compound	space group	method	result
Mg3GaO	Pm-3m	PBEsol	unit cell volume 76.38 Å³; number of atoms in the cell 5
HoNiPb5	Pmma	r2SCAN	volume of the unit cell (Z = 2) 384.2 Å³; volume per atom 27.44 Å³
Ca(N3)2 (calcium azide)	Fddd	HSE06	cell volume V 752.6 Å³; number of atoms in the cell 56
SrCaO2	R-3m	r2SCAN	volume of the unit cell (hexagonal axes) 185.2 Å³; number of atoms in the cell 12
Al2PAs	P-4m2	PET-OMAD-S (machine-learned potential)	unit cell volume 86.51 Å³; number of atoms in the cell 4
C13H11ClN2O2	P21	r²SCAN+rVV10	unit cell volume 574.2 Å³; number of atoms in the cell 58
Y2ScInN4	Pmmm	PBEsol	conventional cell volume 105.5 Å³; number of formula units Z 1; volume per atom 13.18 Å³
AcLaTl2Te3Se	P1	PBEsol	cell volume (Z = 2) 575.9 Å³; volume per atom 35.99 Å³
TiTa3B2N2	Amm2	r2SCAN	unit cell volume 171.4 Å³; number of formula units Z 2
ScIr2In	Fm-3m	r2SCAN	cell volume (16 atoms) 264.2 Å³
K4Sb3	Cmcm	PBE+D3(BJ)	unit cell volume (28 atoms) 1089 Å³; volume per atom 38.89 Å³
RhCoAl2	P4/mmm	PET-OMat-S (machine-learned potential)	unit cell volume 50.35 Å³; number of formula units Z 1
LiCa2AtO6	R-3	r2SCAN	cell volume (hexagonal axes, 30 atoms) 377.1 Å³
Ca3IrO5	Pmma	r2SCAN	cell volume (Z = 8) 1020 Å³; volume per atom 14.17 Å³
Dy2AuZn16	R3m	r2SCAN	conventional cell volume (hexagonal axes, Z = 3) 885.8 Å³; volume per atom 15.54 Å³
YAgAs	P63/mmc	TM	unit-cell volume (6 atoms) 122.7 Å³; volume per atom 20.45 Å³